Task: estimate the r2SCAN with HSE06 band edges result for a Cl-for-O substitution in TaVO5 (space group P2_1/c) (crystallographic site 4e, x/a = 0.42, y/b = 0.24, z/c = 0.55) (remark: further charges may be stable).
Answer: unpaired electrons (charge +1) 0.00 and unpaired electrons (charge 0) 1

Task: estimate the r2SCAN+U result for MgAl2TiO6 (space group R3).
Answer: density 3.96 g/cm³ and energy above competing phases 43 meV/atom

Task: estimate the HSE06 with spin–orbit coupling result for Sr4Bi2S (space group Cmce).
Answer: undoped conductivity over relaxation time (c, 300 K) 3.4e-06 ×10¹⁸ per Ω m s, undoped conductivity over relaxation time (c, 600 K) 0.0049 ×10¹⁸ per Ω m s and undoped conductivity over relaxation time (c, 900 K) 0.073 ×10¹⁸ per Ω m s

Q: What does DFT-r2SCAN give for Y3In5 (space group Cmcm)?
A: The shear modulus is 27.5 GPa, the Young's modulus is 72.1 GPa, the Poisson ratio is 0.31, the density is 6.77 g/cm³, the hydrostatic bulk modulus is 63.1 GPa and the universal anisotropy index is 0.27.

Q: What does DFT-HSE06 give for Cd2Si2P3Sb (space group C2)?
A: The calculated band gap is 1.48 eV.

Q: What does N12 give for Hf2Au8Zn(010) (space group Immm) (9.8 Å slab)?
A: The density of states within about 0.2 eV of the Fermi level is 0.437 states/eV per atom.

Q: What does r2SCAN with HSE06 band edges give for Se on P's site in CaIr2P2 (space group P3221) (in the growth that favours it most) (remark: further charges may be stable)?
A: The formation energy with Fermi level at valence band top (charge +1) is 2.35 eV, the formation energy with Fermi level at valence band top (charge -1) is 3.47 eV, the formation energy with Fermi level at valence band top (charge -2) is 4.25 eV and the formation energy with Fermi level at valence band top (charge -3) is 5.05 eV.

Task: estimate the DFT-r2SCAN result for ScTaGa (space group P4/nmm).
Answer: plasma frequency 3.69 eV, rms Fermi velocity 5.60 ×10⁵ m/s, resistivity times mean free path 21.6 ×10⁻¹⁶ Ω m², lowest plasma frequency 0.98 eV, highest plasma frequency 4.47 eV and resistivity times mean free path along best axis 15.0 ×10⁻¹⁶ Ω m²

Q: What does DFT-HSE06 give for MgNiCo3O8 (space group R3m)?
A: The calculated least direct gap is 1.19 eV.

Task: estimate the HSE06 with spin–orbit coupling result for hole carriers in MoO2Br2 (space group Cc).
Answer: highest power factor over relaxation time (with a coefficient of at least 100 microvolt per K, 300 K) 11 ×10¹⁰ W/(m K² s)

Task: estimate the DFT-r2SCAN result for LaSb3O9 (space group Cmcm) (T/K = 600).
Answer: frequency below which heat is carried in 100 nm grains (50%) 82 cm-1 and frequency below which heat is carried in 100 nm grains (90%) 288 cm-1

Q: What does DFT-r2SCAN give for amorphous Si0.75B0.13Al0.12O1.458N0.278 (remark: a learned potential made the glass)?
A: The static dielectric constant is 4.358.

Task: estimate the MS2 result for KLuO2 (space group P6_3/mmc) (remark: doubtful: it includes the strain energy of another functional's geometry).
Answer: formation energy -2.87 eV per atom

Q: What does DFT-r2SCAN give for Sr2Ti3O8 (space group C2/m)?
A: The percent change of axes for 1 percent of volume (a) is 0.46, the percent change of axes for 1 percent of volume (b) is 0.33 and the percent change of axes for 1 percent of volume (c) is 0.23.

Task: estimate the DFT-r2SCAN result for IrCu4Zn3 (space group Immm).
Answer: colour CIELAB (L*) 82, colour CIELAB (a*) -1, colour CIELAB (b*) 3 and colour CIELAB (C*) 3

Task: estimate the RPA+ on r2SCAN's orbitals result for vacancy-assisted diffusion of substitutional Be on Zn sites in ZnO (charge state -2) (remark: this method missed its lab check).
Answer: migration barrier (in all three dimensions) 1.71 eV

Task: estimate the DFT-r2SCAN result for Cu2HgO4 (space group Pbcm).
Answer: shear modulus 33 GPa and Young's modulus 88 GPa

Q: What does DFT-PBEsol give for Co4NiAu (space group P4/mmm)?
A: The density is 11.70 g/cm³, the mean distance to the nearest neighbour is 2.431 Å, the lattice constant a is 2.582 Å, the lattice constant c is 10.46 Å and the mean distance from the Co site to its 12 nearest neighbours is 2.523 Å.

Q: What does DFT-HSE06 give for Sc2HfRh2 (space group P-3m1)?
A: The lowest optical phonon at the zone centre (negative if imaginary) is 128.5 cm⁻¹.

Q: What does HSE06 with spin–orbit coupling give for Ru3Al2Si3 (space group P-1)?
A: The undoped Seebeck coefficient (best conducting, 300 K) is 470 μV/K, the undoped Seebeck coefficient (best conducting, 600 K) is 396 μV/K, the undoped Seebeck coefficient (best conducting, 900 K) is 325 μV/K, the undoped Seebeck coefficient (second, 300 K) is 711 μV/K, the undoped Seebeck coefficient (second, 600 K) is 393 μV/K and the undoped Seebeck coefficient (second, 900 K) is 339 μV/K.

Q: What does PBEsol+DMFT give for Gd2Mn2O7 (space group C2/m) (-3.6% uniaxial strain along [100])?
A: The largest lasting moment of a d shell in the paramagnet is 2.795 μB and the largest instantaneous moment of a d shell is 3.086 μB.

Task: estimate the r2SCAN+rVV10 result for amorphous Si73H16B11 (2.262 g/cc) (remark: a learned potential made the glass).
Answer: Young's modulus 107.903 GPa, mean coordination 4.102, mean bond length 2.276 Å, formation energy 0.258 eV/atom and pressure 1.148 GPa

Task: estimate the r2SCAN+rVV10 result for amorphous Al0.61Ba0.39O0.998N0.204 (remark: a learned potential made the glass; this method failed its lab check; its conductivities tend to be low).
Answer: Allen-Feldman thermal conductivity at 300 K 0.661 W/(m K) and thermal diffusivity at 300 K 0.344 mm²/s

Task: estimate the DFT-r2SCAN result for PbTi2O6 (space group C2/m) (T/K = 600).
Answer: frequency below which heat is carried (50%) 72 cm-1 and frequency below which heat is carried (90%) 449 cm-1

Task: estimate the DFT (LDA) result for C52H32N6 (space group P-1) (under 1 GPa pressure) (remark: doubtful: the cell isn't fully relaxed).
Answer: calculated band gap 1.34 eV

Q: What does DFT-r2SCAN give for RbMgH2F (space group P4/mmm)?
A: The formation energy is -1.38 eV per atom.

Q: What does DFT-r2SCAN give for Na2AmO2(BO3) (space group Cmcm)?
A: The volume is 12.4 Å³ per atom.

Task: estimate the r2SCAN+rVV10 result for InSb3 (space group Amm2).
Answer: permittivity at 633 nm (ε1) -11 and permittivity at 633 nm (ε2) 30

Task: estimate the DFT-PBEsol result for HgScAu2Si2 (space group P-6m2).
Answer: lowest optical phonon at the zone centre (negative if imaginary) 71.41 cm⁻¹

Q: What does r2SCAN with spin–orbit coupling give for CaMn2Ge2 (space group I4/mmm)?
A: The magnetic anisotropy constant is 0.67 MJ/m³ and the magnetic anisotropy energy is 0.20 meV per magnetic atom.

Q: What does HSE06 with spin–orbit coupling give for the In0.9375Al0.0625As0.875Sb0.125/In0.25Al0.5Ga0.25As0.4375Sb0.5625 heterojunction, strained to In0.6875Ga0.3125As (001)?
A: The electron barrier from the first layer into the second is 0.911 eV, the hole barrier from the first layer into the second is -0.0349 eV, the calculated first layer's gap is 0.257 eV and the calculated second layer's gap is 1.13 eV.

Q: What does PBE0 give for a C–Sn defect pair (C_Si–Sn_Si) in alpha-quartz SiO2?
A: The transition level above valence band (+1/0) is 1.22 eV.